Computed values

Task: estimate the r2SCAN result for antimony-121 Mössbauer spectra of Co₃NiSb₁₂ in R3̄.
Answer: mean isomer shift against InSb -0.89 mm/s

Q: What does r2SCAN give for antimony-121 Mössbauer spectra of Zr₁₀RhSb₅ in I422?
A: The mean isomer shift against InSb is 2.30 mm/s.